We ran DFT (r2SCAN) on PbTa<sub>2</sub>O<sub>6</sub> (No. 162) and found that its unit cell volume is 131.2 Å³ and its number of atoms in the cell is 9.
We ran DFT (r2SCAN) on La<sub>2</sub>MgTe<sub>4</sub> (No. 227) and found that its unit cell volume is 2192 Å³ and its number of atoms in the cell is 56.